Task: estimate the optPBE-vdW result for Bi$_2$STeI$_2$ (P3m1).
Answer: lowest optical phonon at the zone centre (negative if imaginary) 14.63 cm⁻¹

Q: What does r2SCAN give for intermetallic Ba$_2$Ca$_3$Ag$_2$ (C2/m)?
A: The plasma frequency is 2.26 eV, the rms Fermi velocity is 3.18 ×10⁵ m/s, the resistivity times mean free path is 33.1 ×10⁻¹⁶ Ω m², the lowest plasma frequency is 2.22 eV, the highest plasma frequency is 2.33 eV and the resistivity times mean free path along best axis is 30.6 ×10⁻¹⁶ Ω m².

Task: estimate the r²SCAN+rVV10 result for C$_{10}$H$_{10}$Cl$_2$HgN$_6$O$_2$ (P-1).
Answer: electron density of states mass 9.2 m_e, effective density of conduction states at 300 K 7e+20 per cm³, distance to the next conduction band 0.00 eV, hole mass 2.5 m_e, hole density of states mass 4.5 m_e and effective density of valence states at 300 K 2.4e+20 per cm³

Q: What does r²SCAN+rVV10 give for rubidium tin phosphide (Rb$_2$SnP$_2$) (Ibam)?
A: The energy of formation is -0.5 eV/atom.

Q: What does RS-DDH give for aluminum niobium oxide (AlNbO$_4$) (P2$_1$/c)?
A: The calculated band gap is 3.6 eV.

Q: What does HSE06 give for calcium magnesium tungsten oxide (Ca$_2$MgWO$_6$) (C2/m)?
A: The calculated band gap is 4.7 eV.

Q: What does r2SCAN give for calcium zinc nitride (CaZn$_2$N$_2$) (P-3m1)?
A: The electronic permittivity by r2SCAN is 6.99.

Q: What does HSE06 give for Ag substituting for Mg in SrCa2MgAu4 (R-3m) (1 in 4)?
A: The density of states within about 0.4 eV of the Fermi level is 0.411 states/eV per atom.

Task: estimate the r2SCAN result for ZnTeO$_3$ (Pbca) (300 K).
Answer: lattice thermal conductivity (a) 2.0 W/(m K), lattice thermal conductivity (b) 1.8 W/(m K) and lattice thermal conductivity (c) 1.3 W/(m K)

Q: What does r²SCAN+rVV10 give for C$_9$H$_{12}$Cl$_2$N$_4$ (P-1)?
A: The gap slope with pressure is -96.4 meV/GPa, the calculated gap slope with log volume is 1.28 eV, the calculated least direct gap slope with log volume is 1.29 eV and the hydrostatic bulk modulus is 13.3 GPa.

Task: estimate the r2SCAN result for zirconium silver silicide (ZrAgSi) (P-6m2).
Answer: absorption of a small sphere in water (400 to 700 nm) 12 μm²/μm³ and absorption of a small sphere in water (700 to 1350 nm) 4.0 μm²/μm³

Q: What does r2SCAN give for intermetallic ZrPd$_{14}$In (P4/mmm)?
A: The absorption of a small sphere in water (400 to 700 nm) is 15 μm²/μm³ and the absorption of a small sphere in water (700 to 1350 nm) is 4.2 μm²/μm³.